Compound; Space group; Theory; Remark; Total magnetic moment [μB/formula unit]
TbFe2SiC; C2/c, No. 15; r²SCAN; 4f moments left out; 0.00
MnZn5; Cmmm; LDA; other calculations of this phase find no net moment; 2.18
Pt7Cd; Fm-3m, No. 225; r²SCAN; -; 0.00
Pb2Mn3O8; C2/m; r2SCAN+rVV10; -; 0.00
Hf3Co7Ni2; R-3m, No. 166; r²SCAN; -; 8.71
CsKNi2F6; P4/mmm, No. 123; r²SCAN; -; 0.00
RuOsAl6; Cmmm, No. 65; HSE06; -; 0.00
potassium oxopentachloromolybdate(V) (K2MoOCl5); I4mm, No. 107; ωB97X; other calculations of this phase find no net moment; 1.00
CuNI; C2/m, No. 12; r²SCAN; -; 0.00
Ti2BC; Cmcm, No. 63; r²SCAN; -; 0.00
La2Pd2Sn; P4/mbm, No. 127; r²SCAN; -; 0.00
CoPt2Ni; C2/m, No. 12; r²SCAN; another spin order may be lower; 3.80
Ca4TeS3; Pm-3m, No. 221; r²SCAN; -; 0.00
La5Ge2P2; Cmce, No. 64; r2SCAN+rVV10; -; 0.00
Ba2CuTaTe5; P1; r²SCAN; -; 0.00
(SF6)7(TeF6); Im-3m, No. 229; r2SCAN+rVV10; -; 0.00